First-principles data

rutile-type BeF₂ in P4₂/mnm was studied in HSE06, where its magnetic moment equals 0.00 μB/formula unit.
RbZnNiF6 in Imma was studied in r2SCAN+U, where its magnetic moment per formula unit equals 0.00 μB.
K₃Se₅ in P1 was studied in r2SCAN+rVV10, where its total magnetic moment equals 0.00 μB per formula unit.
Al₁₃AgNa₂Te₂₀ in P1 was studied in r2SCAN, where its net moment equals 0.00 μB/formula unit.
InAuNd in P6̄2m was studied in PBEsol (remark: 4f moments left out), where its magnetic moment per formula unit equals 0.00 μB.
Within r2SCAN, Y₂CeLi₃S₆ in C2/m is found to have a total magnetic moment of 1.00 μB/formula unit.
Within r2SCAN, Bi₂Sc₃Te in P3̄m1 is found to have a net moment of 0.00 μB/formula unit.
Within r2SCAN+rVV10, Sn₄O₉P₂ in P2₁ is found to have a net moment per formula unit of 0.00 μB.
TiCeO₄ in P4/nbm was studied in r2SCAN+rVV10, where its total magnetic moment equals 0.00 μB per formula unit.
Within r2SCAN, Zn₂InBO₃Br₂ in R32 is found to have a net magnetic moment of 0.00 μB per formula unit.
Mn₃Si in Pmmn was studied in PBEsol (remark: doubtful), where its net magnetic moment per f.u. equals 0.47 μB.
Within r2SCAN+U, MoMnNaF₆ in P3̄1c is found to have a total magnetic moment of 8.00 μB per formula unit.
BaH₂ in Fm3̄m was studied in r2SCAN, where its magnetic moment equals 0.00 μB per formula unit.
SiCl3 in C2/m was studied in r2SCAN+D4, where its magnetic moment equals 0.00 μB/formula unit.
Fe₂LaP₂ in I4/mmm was studied in r2SCAN, where its total spin moment per formula unit equals 0.00 μB.
Within r2SCAN, TlMnTc2O8 in C2/m is found to have a net magnetic moment of 4.00 μB/formula unit.